r2SCAN run on Zn2AuInS4 (I-42m) finished: In quadrupolar coupling magnitude = 110 MHz, highest pure quadrupole resonance frequency of indium = 18.4 MHz, V_zz(S) = 3.52 ×10²¹ V/m², EFG asymmetry parameter η at the S site = 0.46, S quadrupolar coupling magnitude = 5.90 MHz, highest pure quadrupole resonance frequency of sulfur = 3.05 MHz